We ran rev-vdW-DF2 on TaTe6Zr2 (space group #12) ([100], [010] shear strain component = +4.5%) and found that its average DOS within approximately ±0.2 eV of the Fermi level is 0.483 states/eV per atom, its strain energy is 5.088 meV atom⁻¹ and its shear component of the stress tensor is 1.239 GPa. When tetracobalt nitride (space group #221) (+2% uniaxial deformation along [001], cell otherwise fixed) is calculated with PBEsol, the average nearest-neighbor distance is 1.994 Å, the shortest N nearest-neighbour distance is 1.835 Å and the maximum first-shell N–neighbour separation r_max is 1.871 Å.